First-principles data

[r2SCAN] ZrPt₂Al₄ (space group Pnma, orthorhombic): formation energy = -0.98 eV atom⁻¹
[r2SCAN] Ti₄Co₄Si₇ (space group I4/mmm, tetragonal): number of 3d electrons per titanium atom in filled states = 3.0, occupied Ti 3d band centre relative to E_F = -2.13 eV, number of 3d electrons per cobalt atom in filled states = 8.1, occupied Co 3d band centre relative to E_F = -2.42 eV, number of 3p electrons per silicon atom in filled states = 2.9, occupied Si 3p band centre relative to E_F = -4.36 eV
[r²SCAN+rVV10] Rb₂Cr₂TiSe₆ (space group C2/m, monoclinic): energy above the hull (EAH) = 14 meV/atom, cohesive energy of the solid = 3.94 eV atom⁻¹, density ρ = 4.65 g/cm3
[r2SCAN] LaTiSn (space group P4/nmm, tetragonal): net magnetic moment μ = 0.12 μB/atom
[r2SCAN] TiTa₅Nb₄ (space group P4/mmm, tetragonal): worst-axis ρ_0λ = 13.5 ×10⁻¹⁶ Ω m²
[r2SCAN] Zn₂SnSiP₄ (space group I4̄, tetragonal), temp. 300 K: lattice thermal conductivity κ_L = 28 W/m·K, phonon thermal conductivity of the isotopically pure crystal = 29 W/m·K, lattice thermal conductivity at a grain size of 100 nm = 6.5 W/m·K, lattice heat diffusivity = 16 mm²/s, volumetric heat capacity at constant volume = 1.73 MJ/(m³ K), heat-capacity-weighted phonon–phonon linewidth in per cent of frequency = 0.83
[r²SCAN+rVV10] LaPtCl (space group R3̄m, rhombohedral): density of states effective mass for electrons = 10 mₑ, 300 K effective density of conduction-band states N_C = 8.5e+20 per cm³, E_CB2 − E_CB1 = 0.12 eV, effective mass of holes = 2.3 mₑ, effective hole mass for density of states calculations = 8.3 mₑ, VB effective density of states at 300 K = 6e+20 per cm³
[r2SCAN] ScNiSn2 (space group Cmcm): worst-axis ρ_0λ = 22.5 ×10⁻¹⁶ Ω m²
[HSE06] GeO (space group Pca21), C on O's site (remark: further charges may be stable): (-1/-2) CTL above the VBM = 1.21 eV, (-1/-2) CTL below the CBM = 1.50 eV
[HLE16] Cs₅AuSOSe (space group P4mm, tetragonal) (remark: doubtful): orientationally averaged effective hole mass (harmonic average) = 9.117 mₑ
[r2SCAN] Ba2AlSn2 (space group C2/m): barium 5d density of states at the Fermi energy per eV per barium atom = 0.48, aluminum 3p density of states at the Fermi energy per eV per aluminum atom = 0.33, tin 5s density of states at the Fermi energy per eV per tin atom = 0.020, tin 5p density of states at the Fermi energy per eV per tin atom = 0.39
[r²SCAN+rVV10] HoRh₃Ge₇ (101̄1) (space group R3̄c, rhombohedral): surface energy γ = 1.43 J/m2